crystal  space group  functional  result
LaIrGe₃  I4mm, No. 107  r2SCAN  5d-projected local density of states at the Fermi level per eV per lanthanum atom 0.21; 4f-projected local density of states at the Fermi level per eV per lanthanum atom 0.095; 5d-projected local density of states at the Fermi level per eV per iridium atom 0.29; 4s-projected local density of states at the Fermi level per eV per germanium atom 0.037; 4p-projected local density of states at the Fermi level per eV per germanium atom 0.20
YCu₄Ge₂  P4₂/mnm, No. 136  r2SCAN  4d-projected local density of states at the Fermi level per eV per yttrium atom 0.58; 3d-projected local density of states at the Fermi level per eV per copper atom 0.15; 4s-projected local density of states at the Fermi level per eV per germanium atom 0.035; 4p-projected local density of states at the Fermi level per eV per germanium atom 0.58
TaNb₂Sn  P4₂/mmc, No. 131  r2SCAN  5d-projected local density of states at the Fermi level per eV per tantalum atom 1.16; 4d-projected local density of states at the Fermi level per eV per niobium atom 1.25; 5s-projected local density of states at the Fermi level per eV per tin atom 0.028; 5p-projected local density of states at the Fermi level per eV per tin atom 0.26
La₃Cu₈Ga₃  C2/m, No. 12  r2SCAN  5d-projected local density of states at the Fermi level per eV per lanthanum atom 0.87; 4f-projected local density of states at the Fermi level per eV per lanthanum atom 0.092; 3d-projected local density of states at the Fermi level per eV per copper atom 0.11; 4s-projected local density of states at the Fermi level per eV per gallium atom 0.047; 4p-projected local density of states at the Fermi level per eV per gallium atom 0.59